DFT results

C15H12ClNO5 in P-1
functional: r²SCAN+SOC
hole-band spin splitting: 0.00 meV
linear-in-k valence-band spin-splitting parameter: 0.00 eV Å
conduction band spin-splitting energy: 0.00 meV
SOC-induced spin-splitting parameter α (conduction band): 0.00 eV Å

C6H4Cl2O2S in P21/c
functional: r²SCAN+SOC
hole-band spin splitting: 0.00 meV
linear-in-k valence-band spin-splitting parameter: 0.00 eV Å
conduction band spin-splitting energy: 0.00 meV
SOC-induced spin-splitting parameter α (conduction band): 0.00 eV Å

Tl2CuAsO4 in P21/c
functional: r²SCAN+SOC
hole-band spin splitting: 0.00 meV
linear-in-k valence-band spin-splitting parameter: 0.00 eV Å
conduction band spin-splitting energy: 0.00 meV
SOC-induced spin-splitting parameter α (conduction band): 0.00 eV Å

Ca2MgP2 in Cmc21
functional: r²SCAN+SOC
hole-band spin splitting: 19 meV
conduction band spin-splitting energy: 0.00 meV

beta-Ba3Ge4 in P42/mnm
functional: r²SCAN+SOC
hole-band spin splitting: 0.00 meV
linear-in-k valence-band spin-splitting parameter: 0.00 eV Å
conduction band spin-splitting energy: 0.00 meV
SOC-induced spin-splitting parameter α (conduction band): 0.00 eV Å

RbZnIF2 in Cmcm
functional: r²SCAN+SOC
hole-band spin splitting: 0.00 meV
linear-in-k valence-band spin-splitting parameter: 0.00 eV Å
conduction band spin-splitting energy: 0.00 meV
SOC-induced spin-splitting parameter α (conduction band): 0.00 eV Å

Rb3Cd2F7 in I4/mmm
functional: r²SCAN+SOC
hole-band spin splitting: 0.00 meV
linear-in-k valence-band spin-splitting parameter: 0.00 eV Å
conduction band spin-splitting energy: 0.00 meV
SOC-induced spin-splitting parameter α (conduction band): 0.00 eV Å

KPO3NH3 (potassium hydrogen phosphoramidate) in P21/c
functional: r²SCAN+SOC
hole-band spin splitting: 0.00 meV
linear-in-k valence-band spin-splitting parameter: 0.00 eV Å
conduction band spin-splitting energy: 0.00 meV
SOC-induced spin-splitting parameter α (conduction band): 0.00 eV Å

Rb3Ag(PO4)2 in P-1
functional: r²SCAN+SOC
hole-band spin splitting: 0.00 meV
linear-in-k valence-band spin-splitting parameter: 0.00 eV Å
conduction band spin-splitting energy: 0.00 meV
SOC-induced spin-splitting parameter α (conduction band): 0.00 eV Å

Cs2PtC2 in P-3m1
functional: r²SCAN+SOC
hole-band spin splitting: 0.00 meV
linear-in-k valence-band spin-splitting parameter: 0.00 eV Å
conduction band spin-splitting energy: 0.00 meV
SOC-induced spin-splitting parameter α (conduction band): 0.00 eV Å

K3BiAs6Se12 in P-3
functional: r²SCAN+SOC
hole-band spin splitting: 0.00 meV
linear-in-k valence-band spin-splitting parameter: 0.00 eV Å
conduction band spin-splitting energy: 0.00 meV
SOC-induced spin-splitting parameter α (conduction band): 0.00 eV Å

AgCu2AsS4 in I-42m
functional: r²SCAN+SOC
hole-band spin splitting: 4 meV
linear-in-k valence-band spin-splitting parameter: 0.15 eV Å
conduction band spin-splitting energy: 0.00 meV

Rb6I5Br in C2/m
functional: r²SCAN+SOC
hole-band spin splitting: 0.00 meV
linear-in-k valence-band spin-splitting parameter: 0.00 eV Å
conduction band spin-splitting energy: 0.00 meV
SOC-induced spin-splitting parameter α (conduction band): 0.00 eV Å

C4H8Cl2GeO2 in C2/c
functional: r²SCAN+SOC
hole-band spin splitting: 0.00 meV
linear-in-k valence-band spin-splitting parameter: 0.00 eV Å
conduction band spin-splitting energy: 0.00 meV
SOC-induced spin-splitting parameter α (conduction band): 0.00 eV Å

ZnGa2GeN4 in I-42m
functional: r²SCAN+SOC
hole-band spin splitting: 0.00 meV
conduction band spin-splitting energy: 0.00 meV

KTaF6 (potassium hexafluorotantalate(V)) in Fm-3m
functional: r²SCAN+SOC
hole-band spin splitting: 0.00 meV
linear-in-k valence-band spin-splitting parameter: 0.00 eV Å
split-off gap in the conduction band: 0.48 eV
conduction band spin-splitting energy: 0.00 meV
SOC-induced spin-splitting parameter α (conduction band): 0.00 eV Å

C17H20AlNS in P-1
functional: r²SCAN+SOC
hole-band spin splitting: 0.00 meV
linear-in-k valence-band spin-splitting parameter: 0.00 eV Å
conduction band spin-splitting energy: 0.00 meV
SOC-induced spin-splitting parameter α (conduction band): 0.00 eV Å

Na2Sc2TiS6 in C2/m
functional: r²SCAN+SOC
hole-band spin splitting: 0.00 meV
linear-in-k valence-band spin-splitting parameter: 0.00 eV Å
conduction band spin-splitting energy: 0.00 meV
SOC-induced spin-splitting parameter α (conduction band): 0.00 eV Å

CsTaH2Cl8 in P-1
functional: r²SCAN+SOC
hole-band spin splitting: 0.00 meV
linear-in-k valence-band spin-splitting parameter: 0.00 eV Å
conduction band spin-splitting energy: 0.00 meV
SOC-induced spin-splitting parameter α (conduction band): 0.00 eV Å

C10H22N4S2 in P21/c
functional: r²SCAN+SOC
hole-band spin splitting: 0.00 meV
linear-in-k valence-band spin-splitting parameter: 0.00 eV Å
conduction band spin-splitting energy: 0.00 meV
SOC-induced spin-splitting parameter α (conduction band): 0.00 eV Å

KHgP3O9 in P212121
functional: r²SCAN+SOC
hole-band spin splitting: 6 meV
conduction band spin-splitting energy: 0.00 meV